With r²SCAN, we obtain for PtIn<sub>2</sub> (Fm-3m) an electronic density of states near the Fermi level (within about 0.2 eV) of 0.364 states/eV per atom, a mean Fermi speed of 11.89 10⁵ m/s, a polarization-averaged intraband plasma energy of 7.928 eV and a directionally averaged resistivity–mean free path product of 9.595 10⁻¹⁶ Ω m². With LDA (VWN), we obtain for a 2D sheet of ZrTiBr<sub>2</sub> (2L, θ = 180°, Br atop Ti) an electronic density of states near the Fermi level (within about 0.2 eV) of 0.605 states/eV per atom.